DFT results

formula & system & functional & remark & result \\
\hline
a-O$_{60}$Y$_{40}$ & Hf on the Y site & HSE & this method failed its lab check; a learned potential made the glass; the carrier often lies away from the defect & σ[ε(+1/0)] over sites, level referenced to the VBM 0.14 eV; σ[ε(0/-1)] over sites, level referenced to the VBM 0.22 eV; σ[ε(+1/-1)] over sites, level referenced to the VBM 0.15 eV \\
a-O$_{62.5}$Al$_{25}$Hf$_{12.5}$ & In on the Al site & HSE & this method failed its lab check; a learned potential made the glass; the carrier often lies away from the defect & σ[ε(+1/0)] over sites, level referenced to the VBM 0.18 eV \\
amorphous GeO2 & Mn on Ge's site & HSE & this method failed its lab check; a learned potential made the glass & σ[ε(+1/0)] over sites, level referenced to the VBM 0.43 eV; σ[ε(0/-1)] over sites, level referenced to the VBM 0.23 eV; σ[ε(-1/-2)] over sites, level referenced to the VBM 0.41 eV \\
a-O$_{66.67}$Zr$_{33.33}$ & K in an interstitial position & HSE & this method failed its lab check; a learned potential made the glass; the carrier often lies away from the defect & σ[ε(+1/0)] over sites, level referenced to the VBM 0.21 eV \\